First-principles data

compound & space group & system & theory & result \\
\hline
TiCoIrPt & Pmmm & - & r2SCAN & E_hull 0.0 meV atom⁻¹; crystal binding energy relative to isolated atoms 6.25 eV atom⁻¹; N(E_F) 0.40 per eV per atom; unrenormalized Sommerfeld coefficient γ_0 3.80 mJ/(mol K²); density 14.85 g/cc; ΔH_f (incl. SOC) -0.695 eV atom⁻¹ \\
Ga9Mn3Y & No. 12 & - & PBEsol+DMFT & Sommerfeld constant 61.79 mJ/(mol K²) \\
TiW & Pm-3m & - & PBEsol+DMFT & Sommerfeld constant 9.614 mJ/(mol K²) \\
GaNi2Fe4Mn & No. 38 & - & PBEsol+DMFT & Sommerfeld constant 101.36 mJ/(mol K²) \\
Ir3Ru13 & No. 123 & - & PBEsol+DMFT & Sommerfeld constant 181.3 mJ/(mol K²) \\
FeCr3 & No. 63 & under biaxial strain of -0.8% in the (001) plane & PBEsol+DMFT & Sommerfeld constant 45.80 mJ/(mol K²) \\
SnMgCa & No. 62 & - & PET-OMAD-S (machine-learned potential) & wavenumber of the lowest-lying optical phonon at the Brillouin zone centre (negative if imaginary) 58.05 1/cm; average linear thermal expansion coefficient at 300 K 18.83 ppm/K; mean Gruneisen parameter ⟨γ⟩ (300 K) 1.508; heat capacity at constant pressure (300 K) 73.23 J/(mol K); absolute entropy at 298.15 K 109.41 J/(mol K) \\
MoHf4 & No. 166 & - & PBEsol+DMFT & Sommerfeld constant 9.730 mJ/(mol K²) \\